First-principles data

Y4O in C2/c; r2SCAN+rVV10; layer exfoliation energy 120.1 meV/Å^2; E$_{exf}$ per atom 659 meV atom⁻¹; exfoliation energy for a more favorable stacking order 121.1 meV/Å^2
WMoTe4 in Cm; r2SCAN+rVV10; layer exfoliation energy 20.8 meV/Å^2; E$_{exf}$ per atom 76 meV atom⁻¹; single-layer electronic density of states at the Fermi energy 0.14 per eV per atom; monolayer band overlap 0.07 eV; vacuum level shift ΔE$_{vac}$ across the layer 0.02 eV